* triclinic CoBaP2O7 in P-1, #2, T/K = 600: r2SCAN+U phononic part of the thermal conductivity for heat flow along the crystallographic a axis 1.6 W/(m·K), lattice thermal conductivity along [010] 0.80 W/(m·K), phonon thermal conductivity parallel to c 1.1 W/(m·K)
* orthorhombic strontium bismuth niobium oxide, T/K = 300: DFT (r2SCAN) phononic part of the thermal conductivity for heat flow along the crystallographic a axis 0.97 W/(m·K), lattice thermal conductivity along [010] 1.5 W/(m·K), phonon thermal conductivity parallel to c 1.6 W/(m·K)
* monoclinic AlCuTeS in Cc, #9, T/K = 600: DFT (r2SCAN) phononic part of the thermal conductivity for heat flow along the crystallographic a axis 3.0 W/(m·K), lattice thermal conductivity along [010] 2.8 W/(m·K), phonon thermal conductivity parallel to c 3.5 W/(m·K)
* rhombohedral ordered In0.2Ga0.8Sb in R3m, #160, T/K = 600: r2SCAN+rVV10 κ_ph 6.2 W/(m·K), lattice thermal conductivity without isotope scattering 6.2 W/(m·K), κ_L at 100 nm grain size 3.5 W/(m·K), lattice thermal diffusivity 4.5 mm²/s, constant-volume volumetric heat capacity ρc_v 1.38 MJ/(m³ K), heat-capacity-weighted anharmonic phonon linewidth as a percentage of frequency 1.6
* orthorhombic Fe2BaOS2 in Pmmn, #59, T/K = 300: DFT (r2SCAN) phononic part of the thermal conductivity for heat flow along the crystallographic a axis 5.5 W/(m·K), lattice thermal conductivity along [010] 4.0 W/(m·K), phonon thermal conductivity parallel to c 3.5 W/(m·K)
* rhombohedral GaSbO3 in R-3, #148, T/K = 300: r2SCAN+rVV10 κ_ph 21 W/(m·K), lattice thermal conductivity without isotope scattering 22 W/(m·K), κ_L at 100 nm grain size 7.9 W/(m·K), lattice thermal diffusivity 9.9 mm²/s, constant-volume volumetric heat capacity ρc_v 2.17 MJ/(m³ K), heat-capacity-weighted anharmonic phonon linewidth as a percentage of frequency 1.3
* tetragonal spinel cadmium manganite, T/K = 600: r2SCAN+U κ_ph 4.5 W/(m·K), lattice thermal conductivity without isotope scattering 4.5 W/(m·K), κ_L at 100 nm grain size 3.8 W/(m·K), lattice thermal diffusivity 1.4 mm²/s, constant-volume volumetric heat capacity ρc_v 3.22 MJ/(m³ K), heat-capacity-weighted anharmonic phonon linewidth as a percentage of frequency 4.2
* rhombohedral MoSc3O6 in R-3, #148, T/K = 300: r2SCAN+U κ_ph 13 W/(m·K), lattice thermal conductivity without isotope scattering 13 W/(m·K), κ_L at 100 nm grain size 7.4 W/(m·K), lattice thermal diffusivity 4.8 mm²/s, constant-volume volumetric heat capacity ρc_v 2.62 MJ/(m³ K), heat-capacity-weighted anharmonic phonon linewidth as a percentage of frequency 1.2
* orthorhombic ordered Cd0.75Zn0.25O in Pmn2_1, #31, T/K = 300: DFT (r2SCAN) phononic part of the thermal conductivity for heat flow along the crystallographic a axis 6.5 W/(m·K), lattice thermal conductivity along [010] 5.7 W/(m·K), phonon thermal conductivity parallel to c 8.2 W/(m·K)
* stannite copper zinc silicon selenide, T/K = 300: DFT (r2SCAN) phononic part of the thermal conductivity for heat flow along the crystallographic a axis 5.8 W/(m·K), lattice thermal conductivity along [010] 5.8 W/(m·K), phonon thermal conductivity parallel to c 5.2 W/(m·K)
* monoclinic AuAgSe in P2_1, #4, T/K = 300: r2SCAN+rVV10 phononic part of the thermal conductivity for heat flow along the crystallographic a axis 0.39 W/(m·K), lattice thermal conductivity along [010] 0.91 W/(m·K), phonon thermal conductivity parallel to c 0.79 W/(m·K)
* tetragonal Ni4TiZr2Sb4 in I-42m, #121, T/K = 600: DFT (r2SCAN) κ_ph 4.0 W/(m·K), lattice thermal conductivity without isotope scattering 4.0 W/(m·K), κ_L at 100 nm grain size 2.8 W/(m·K), lattice thermal diffusivity 1.9 mm²/s, constant-volume volumetric heat capacity ρc_v 2.09 MJ/(m³ K), heat-capacity-weighted anharmonic phonon linewidth as a percentage of frequency 1.3
* orthorhombic bismuth selenide iodide in Pnma, #62, T/K = 600: r2SCAN+rVV10 lattice thermal conductivity along [010] 1.0 W/(m·K)
* La6Sb4O12Se3 in Fd-3m, at 300 K: DFT (r2SCAN) κ_ph 1.3 W/(m·K), lattice thermal conductivity without isotope scattering 1.3 W/(m·K), κ_L at 100 nm grain size 1.1 W/(m·K), lattice thermal diffusivity 0.66 mm²/s, constant-volume volumetric heat capacity ρc_v 1.91 MJ/(m³ K), heat-capacity-weighted anharmonic phonon linewidth as a percentage of frequency 4.1
* tetragonal ULiN2 in I4_1/amd, #141, T/K = 600: DFT (r2SCAN) phononic part of the thermal conductivity for heat flow along the crystallographic a axis 4.6 W/(m·K), lattice thermal conductivity along [010] 4.6 W/(m·K), phonon thermal conductivity parallel to c 5.7 W/(m·K)
* hexagonal ordered InSe0.75S0.25 in P6_3mc, #186, T/K = 600: r2SCAN+rVV10 phononic part of the thermal conductivity for heat flow along the crystallographic a axis 4.8 W/(m·K), lattice thermal conductivity along [010] 4.8 W/(m·K), phonon thermal conductivity parallel to c 0.43 W/(m·K)